Computed values

r2SCAN+rVV10 predicts that monoclinic Ta2Te2Se in C2/m, no. 12 has a ΔE_hull of 45 meV per atom, a cohesive energy Ec of 5.41 eV/atom, an electronic DOS g(EF) of 0.41 per eV per atom, an unrenormalized Sommerfeld coefficient γ0 of 4.85 mJ/(mol K²), a volumetric mass density of 9.17 g/cm3 and a spin-orbit-corrected formation energy per atom of -0.536 eV/atom.
PBEsol+DMFT gives a (001) slab of TiPtAu (thickness: approx. 8 Å, indexing: ordered cell, substitution: Zn for outermost Au) a Sommerfeld coefficient of 4.980 mJ/(mol K²).
PBEsol+DMFT predicts that monoclinic Ti5Te6Se2 in C2/m, no. 12 has a Sommerfeld coefficient of 34.87 mJ/(mol K²).
r²SCAN predicts that orthorhombic SbO(AsO4) in P212121, no. 19 has a molar heat capacity at constant volume at 50 K of 17.5 J/(mol K), a molar heat capacity at constant volume at 100 K of 49.0 J/(mol K), a molar heat capacity at constant volume at 200 K of 95.2 J/(mol K), a molar heat capacity at constant volume at 298 K of 122.5 J/(mol K), a molar heat capacity at constant volume at 600 K of 156.1 J/(mol K) and a molar heat capacity at constant volume at 1000 K of 167.3 J/(mol K).